Simulation summary

With LDA, we obtain for BaF4Pb in #123 a mean clamped-ion dielectric constant of 2.868, a static refractive index n(0) averaged over directions of 1.694 and a refractive index difference ne − no of -0.023.
With r2SCAN, we obtain for chromium nitride (CrN) in #194 a Weiss temperature θW of -1080 K.
Calculations on Cu3O12Si4Zn in #31 with r²SCAN+U yield an incompressibility of 39 GPa.
With r²SCAN+rVV10, we obtain for Si40.6O16N43.4 glass (remark: a learned potential made the glass) an electronic dielectric constant of 3.56 and an ε(0) of 7.66.
With r²SCAN+rVV10, we obtain for C13H12N2O in P-1 a C45 of 0.8 GPa, a C46 of 0.3 GPa and a C56 of 0.8 GPa.
Calculations on Ga on the Cu site (Ga(Cu)) in As2CuGa3Se2 in #115 (growth conditions most conducive to defect formation) with r²SCAN with HSE06 band edges (remark: further charges may be stable) yield a formation energy E_f of the defect with charge +2 for a Fermi level at the top of the valence band of -0.23 eV, a formation energy E_f of the defect with charge +1 for a Fermi level at the top of the valence band of 0.72 eV and a formation energy E_f of the defect with charge 0 for a Fermi level at the top of the valence band of 1.68 eV.
With r²SCAN+U, we obtain for Co3(P2O7)2 in P-1 a C24 of -29.3 GPa, a C25 of -1.9 GPa, a C26 of -30.9 GPa, a C34 of -38.7 GPa, a C35 of -23.6 GPa and a C36 of -10.0 GPa.
Calculations on C15H12N4O2 in #2 with r²SCAN+rVV10 yield a minimum C–H interatomic distance of 1.08 Å, a minimum O–N interatomic distance of 1.24 Å, a minimum C–N interatomic distance of 1.33 Å and a distance between nearest carbon atoms of 1.38 Å.
With r²SCAN+rVV10, we obtain for Bi2Ca4Te in #122 an elastic shear modulus of 24.3 GPa, a Young's modulus of 60.5 GPa, a Poisson ratio (ν) of 0.24, a ρ of 5.38 g/cc, a K of 39.4 GPa and an A^U of 0.19.
Calculations on P4Ti in #15 with r2SCAN (remark: metallic, and in good metals electrons carry most of the heat) yield a Pugh's ductility index (B/G) of 1.49, a longitudinal sound velocity of 7.35 km s⁻¹, a transverse wave speed cT of 4.37 km s⁻¹, a Debye sound velocity vD of 4.84 km s⁻¹, a Debye temperature of 557 K and a κ_min of 1.3 W m-1 K-1.
With r2SCAN, we obtain for IrRhRuTi in #47 an average interband ε₂ between 800 and 2500 nm of 44.
With r2SCAN, we obtain for F7KSnZr in #53 an electron density-of-states effective mass of 12 m_0, a conduction band effective density of states Nc at room temperature of 1e+21 cm⁻³, a gap to the next-higher conduction band of 0.00 eV, a hole eff. mass of 5.1 m_0, a density-of-states mass md* for holes of 4.4 m_0 and an effective density of states in the valence band at room temperature of 2.3e+20 cm⁻³.
Calculations on the Cu2GaInSe4(102) surface in #82 (outermost layer half a plane of Se, subsurface Se) with r2SCAN yield a vacuum work function of 5.1 eV.
Calculations on Ca5Cr3O12 in #62 with r²SCAN+U yield a magnetic polarization J of 0.17 T and a spin polarization of the density of states at the Fermi level of 100 %.
Calculations on CoFe2Rh in #123 with r2SCAN yield a maximum ρλ over the transport axes of 8.90 ×10⁻¹⁶ Ω m² and a degree of transport spin polarisation of 64 %.
Calculations on N4O9Ra3Si6 in #143 with r2SCAN yield an electron density-of-states effective mass of 0.38 m_0, a conduction band effective density of states Nc at room temperature of 5.9e+18 cm⁻³, a gap to the next-higher conduction band of 1.51 eV, a hole eff. mass of 6.3 m_0, a density-of-states mass md* for holes of 11 m_0 and an effective density of states in the valence band at room temperature of 9.2e+20 cm⁻³.
Calculations on HfMn4B2 in Cmmm with r2SCAN yield a density of states at the Fermi level of 0.39 per eV per atom.
With r2SCAN, we obtain for ordered Fe3Ge0.5Si0.5 in #123 a distance between nearest iron atoms of 2.45 Å, a minimum Fe–Si interatomic distance of 2.45 Å and a minimum Fe–Ge interatomic distance of 2.50 Å.
Calculations on CuRu6Ta5 in #71 with r2SCAN yield a reflectance at a wavelength of 450 nm of 57 %, a reflectance at a wavelength of 550 nm of 52 %, a reflectance at a wavelength of 633 nm of 51 % and a reflectance at a wavelength of 650 nm of 51 %.
With r2SCAN, we obtain for BaO24Sn7Ti8 in #146 an incompressibility of 36 GPa.
Calculations on CaInIr in #189 with r2SCAN yield a DOS(EF) (with SOC) of 0.42 per eV per atom.
Calculations on LaRhSbO6 in P312 with PBEsol+U yield a C11 of 242 GPa, a C12 of 130 GPa, a C13 of 101 GPa, a C33 of 162 GPa, a C44 of 54.8 GPa and a C15 of 20.8 GPa.
With r2SCAN, we obtain for BaCu6As2 in P4/mmm a bulk modulus B of 76 GPa.
With r2SCAN, we obtain for SrAl2SiO3N2 in P212121 an rms displacement of Sr along the a axis at 298 K of 0.093 Å, an rms vibrational amplitude of Sr in the b direction at 298 K of 0.089 Å, an rms thermal displacement of Sr atoms parallel to c at 298 K of 0.090 Å, an rms displacement of Al along the a axis at 298 K of 0.063 Å, an rms vibrational amplitude of Al in the b direction at 298 K of 0.062 Å and an rms thermal displacement of Al atoms parallel to c at 298 K of 0.067 Å.
With r2SCAN, we obtain for a neutral Bi monovacancy (V(Bi)) in monoclinic perovskite bismuth scandate (bismuth chemical potential at its upper limit) a formation energy E_f of 6.0 eV.
Calculations on RhSi on Si(110), with segregated Ir with r2SCAN yield a γ_int of 0.78 J m⁻².
With rigid-ion Morse (force field), we obtain for Ba3CaO8Sn2 in #164 (remark: without LO-TO splitting) a maximum zone-center phonon frequency (no LO-TO splitting) of 836 cm-1.
Calculations on Co3Ho2Si5 in #15 with r2SCAN yield an avg. Bader vol. (Ho) of 14.5 Å3, an avg. Bader vol. (Co) of 13.9 Å3 and an avg. Bader vol. (Si) of 14.8 Å3.
Calculations on holes in Sr3LaP3 in P213 with HSE06+SOC yield a maximum power factor divided by relaxation time at room temperature of 5.9 ×10¹⁰ W/(m K² s), a maximum power factor divided by relaxation time at 600 K of 16 ×10¹⁰ W/(m K² s) and a maximum power factor divided by relaxation time at 900 K of 22 ×10¹⁰ W/(m K² s).
With r2SCAN, we obtain for Cu4NiPd4 in #139 a minimum Ni–Pd interatomic distance of 2.51 Å and a distance between nearest copper atoms of 2.55 Å.
Calculations on AlBeGaSe4 in #82 (biaxially strained by +1.6% in the (001) plane) with HSE06 (remark: without LO-TO splitting) yield a maximum zone-center phonon frequency (no LO-TO splitting) of 491 cm-1.
Calculations on Co2FePt6 in #69 with r2SCAN yield a d ln M/d ln V of 0.31 and a K of 233 GPa.